Computed values

[r2SCAN, harmonic] BiInO3 [Pna21]: S_vib(298 K, r2SCAN) = 126.5 J/(mol K), maximum Γ-point phonon frequency ω_max (r²SCAN, no non-analytic term correction) = 595 cm-1, wavenumber of the largest imaginary mode at the r²SCAN level (written as negative, 0 if absent) = 0 cm-1, r2SCAN wavenumber of the lowest Γ-point optical phonon (negative when imaginary) = 63 cm-1, first moment of the normalized r2SCAN phonon density of states = 278 cm-1, r2SCAN-calculated energy of zero-point motion = 51.8 meV per atom
[PBEsol+DMFT] TiAl2 [I41/amd], -1.5% biaxial strain in the (001) plane: electronic specific heat coefficient = 2.463 mJ/(mol K²)
[PBEsol+DMFT] GaSnCu2P4 [I-4, #82]: electronic specific heat coefficient = 9.424 mJ/(mol K²)
[r2SCAN] SnPdF6 [P-31c, #163]: constant-volume heat capacity (Cv, 50 K) = 38.4 J/(mol K), constant-volume heat capacity (Cv, 100 K) = 87.2 J/(mol K), constant-volume heat capacity (Cv, 200 K) = 143.2 J/(mol K), constant-volume heat capacity (Cv, 298 K) = 168.0 J/(mol K), constant-volume heat capacity (Cv, 600 K) = 190.4 J/(mol K), constant-volume heat capacity (Cv, 1000 K) = 196.0 J/(mol K)
[PBEsol+DMFT] RhNb2 [Fmmm, #69]: electronic specific heat coefficient = 7.977 mJ/(mol K²)
[PBEsol+DMFT] PdV3N [Pm-3m, #221]: electronic specific heat coefficient = 16.855 mJ/(mol K²)
[r2SCAN] AlW2Ge3 [P4mm, #99]: energy above the convex hull = 77 meV per atom, cohesive energy per atom = 5.17 eV/atom, DOS at the Fermi level = 0.33 per eV per atom, γ_bare = 4.74 mJ/(mol K²), ρ = 11.31 g/cm^3, formation energy per atom including spin-orbit coupling = 0.044 eV/atom
[r2SCAN] ZnPd4Y5 [P4/mmm, #123]: energy above the convex hull = 28 meV per atom, cohesive energy per atom = 4.63 eV/atom, DOS at the Fermi level = 0.61 per eV per atom, γ_bare = 14.4 mJ/(mol K²), ρ = 7.18 g/cm^3
[PBEsol+DMFT] Ni4Co [I4/m, #87]: electronic specific heat coefficient = 137.85 mJ/(mol K²)
[a learned potential, harmonic, at constant volume, without any electrons' part, on a structure that the potential relaxed and DFT didn't] BaNa2SiO4 [I-42m, #121]: harmonic vibrational heat capacity at T = 298 K using a machine-learning force field (MLFF) = 151.2 J/(mol K)
[r2SCAN] Pd2ScLa [R-3m, #166]: energy above the convex hull = 79 meV per atom, cohesive energy per atom = 4.84 eV/atom, DOS at the Fermi level = 0.76 per eV per atom, γ_bare = 7.16 mJ/(mol K²), ρ = 7.28 g/cm^3
[PBEsol+DMFT] palladium (Pd): electronic specific heat coefficient = 6.850 mJ/(mol K²); vs lab value: Sommerfeld coefficient = 9.42 mJ/(mol K²) (low-temperature calorimetry)
[r2SCAN] Ru2CaO6 [P-31m, #162]: vibrational contribution to the entropy at 50 K = 9.9 J/(mol K), vibrational contribution to the entropy at 100 K = 37.8 J/(mol K), vibrational contribution to the entropy at 200 K = 104.4 J/(mol K), vibrational contribution to the entropy at 298 K = 164.7 J/(mol K), vibrational contribution to the entropy at 600 K = 297.9 J/(mol K), vibrational contribution to the entropy at 1000 K = 407.7 J/(mol K)
[r2SCAN+rVV10] Sn3Bi2Se6 [R-3m, #166]: vibrational contribution to the entropy at 50 K = 96 J/(mol K), vibrational contribution to the entropy at 100 K = 233 J/(mol K), vibrational contribution to the entropy at 200 K = 407 J/(mol K), vibrational contribution to the entropy at 298 K = 513 J/(mol K), vibrational contribution to the entropy at 600 K = 703 J/(mol K), vibrational contribution to the entropy at 1000 K = 843 J/(mol K)
[r2SCAN] Rh2Y3Li [P-3m1, #164]: energy above the convex hull = 18 meV per atom, cohesive energy per atom = 4.76 eV/atom, DOS at the Fermi level = 0.50 per eV per atom, γ_bare = 7.14 mJ/(mol K²), ρ = 6.36 g/cm^3
[PBEsol+DMFT] WCoNi6 [Fmmm]: electronic specific heat coefficient = 31.368 mJ/(mol K²)
[r2SCAN+rVV10] SnSrSb [Cmcm, #63]: energy above the convex hull = 118 meV per atom, cohesive energy per atom = 3.40 eV/atom, DOS at the Fermi level = 0.60 per eV per atom, γ_bare = 4.26 mJ/(mol K²), ρ = 5.34 g/cm^3, formation energy per atom including spin-orbit coupling = -0.667 eV/atom
[PBEsol+DMFT] CuAgNiCo [Pmm2, #25], ε_[001] = -0.5%, uniaxial: electronic specific heat coefficient = 97.52 mJ/(mol K²)
[r2SCAN] In16Fe3Sc4 [P4/mmm, #123]: energy above the convex hull = 110 meV per atom, cohesive energy per atom = 3.15 eV/atom, DOS at the Fermi level = 0.43 per eV per atom, γ_bare = 23.5 mJ/(mol K²), ρ = 7.19 g/cm^3
[r2SCAN+rVV10] rhenium dioxide trifluoride (ReO2F3) [P2_1/c, #14]: vibrational contribution to the entropy at 50 K = 17.4 J/(mol K), vibrational contribution to the entropy at 100 K = 45.0 J/(mol K), vibrational contribution to the entropy at 200 K = 97.2 J/(mol K), vibrational contribution to the entropy at 298 K = 138.0 J/(mol K), vibrational contribution to the entropy at 600 K = 225.6 J/(mol K), vibrational contribution to the entropy at 1000 K = 297.6 J/(mol K)
[r2SCAN] ZnPd14Fe [Amm2, #38]: energy above the convex hull = 42 meV per atom, cohesive energy per atom = 4.08 eV/atom, DOS at the Fermi level = 0.96 per eV per atom, γ_bare = 36.2 mJ/(mol K²), ρ = 11.35 g/cm^3
[PBEsol+DMFT] SnVSe3Te [Pm, #6], using the VPtSe3Te cell parameters: electronic specific heat coefficient = 34.386 mJ/(mol K²)
[PBEsol+DMFT] Ti2CP [P6_3/mmc, #194]: electronic specific heat coefficient = 6.972 mJ/(mol K²)
[PBEsol+DMFT] Rh2FeS4 [P-1, #2], ε_[001] = +1%, uniaxial: electronic specific heat coefficient = 21.007 mJ/(mol K²)